First-principles data

We ran DFT (PBEsol) on orthorhombic scandium magnesium tantalum oxide ScMg2TaO6 (space group No. 25) and found that its volume of the unit cell is 146.5 Å³ and its number of formula units Z is 1. We ran DFT (PBEsol) on Cd2ZnS2Se (space group I-4m2) and found that its unit cell volume (12 atoms) is 285.8 Å³. We ran DFT-LDA on TaVTe2 (space group R-3m) and found that its conventional cell volume (hexagonal axes) is 227.1 Å³ and its number of atoms in the cell is 12. When SnSi2 (space group P-3m1) is calculated with DFT (PBE), the volume of the unit cell (6 atoms) is 151.4 Å³ and the volume per atom is 25.24 Å³. When rhombohedral LaLuSbTe (space group No. 160) is calculated with MS1, the unit-cell volume (hexagonal axes, Z = 3) is 367.6 Å³. When orthorhombic zirconium tungsten silicide ZrWSi (space group No. 46) is calculated with PET-OMAD-S (machine-learned potential), the cell volume is 195.9 Å³ and the number of atoms in the cell is 12. We ran rev-vdW-DF2 on tetragonal europium(III) oxybromide (EuOBr) (space group No. 129) and found that its cell volume V is 121.6 Å³ and its number of formula units Z is 2. We ran r2SCAN meta-GGA on hexagonal calcium gallium phosphide CaGa2P2 (space group No. 194) and found that its cell volume is 209.5 Å³ and its number of atoms in the cell is 10. When monoclinic rhodium indium oxide RhInO4 (space group No. 14) is calculated with r2SCAN meta-GGA, the unit-cell volume is 139.1 Å³ and the number of atoms in the cell is 12. When trigonal tantalum cobalt arsenide TaCo2As2 (space group No. 164) is calculated with DFT (PBEsol), the unit-cell volume is 72.31 Å³ and the number of atoms in the cell is 5. When cubic ordered Ba0.5Sr0.5TiO3 (space group No. 225) is calculated with MACE-MPA-0 (machine-learned potential), the volume of the conventional unit cell is 508.0 Å³ and the number of atoms in the cell is 40. When trigonal SrClI (space group No. 156) is calculated with rVV10, the cell volume (3 atoms) is 111.0 Å³. When monoclinic aluminum gallium arsenide AlGa3As4 (space group No. 9) is calculated with DFT-LDA, the unit cell volume is 714.6 Å³ and the number of formula units Z is 4. When rhombohedral intermetallic Pt3NiAl4 (space group No. 146) is calculated with DFT (PBEsol), the cell volume (hexagonal axes) is 333.5 Å³ and the number of formula units Z is 3. We ran DFT (PBEsol) on Hf (space group Cmcm) and found that its unit cell volume is 86.12 Å³ and its number of atoms in the cell is 4. We ran rVV10 on cubic perovskite calcium titanium trioxide and found that its volume of the conventional unit cell (Z = 1) is 58.85 Å³ and its volume per atom is 11.77 Å³. We ran RPBE on low cristobalite (silicon(IV) oxide) and found that its volume of the conventional unit cell is 170.0 Å³ and its number of atoms in the cell is 12. We ran DFT (PBE) on zinc blende tin monocarbide and found that its unit cell volume (8 atoms) is 131.8 Å³. When defect chalcopyrite mercury gallium telluride is calculated with PBE+D3(BJ), the cell volume V is 440.6 Å³ and the number of atoms in the cell is 14. When hexagonal lithium strontium arsenide LiSrAs (space group No. 194) is calculated with DFT (PBEsol), the conventional cell volume (Z = 2) is 138.4 Å³. We ran MACE-MPA-0 (machine-learned potential) on trigonal HgCu3S3Te (space group No. 156) and found that its unit cell volume (8 atoms) is 173.1 Å³. When orthorhombic strontium phosphide Sr3P4 (space group No. 43) is calculated with r2SCAN meta-GGA, the unit cell volume (56 atoms) is 1462 Å³. We ran r2SCAN+rVV10 on CsRbMgGeTe4 (space group C2) and found that its unit cell volume (16 atoms) is 634.2 Å³. When tetragonal Sc6GaC2Bi (space group No. 123) is calculated with PET-MAD-S 1.6 (machine-learned potential), the cell volume V (10 atoms) is 183.1 Å³.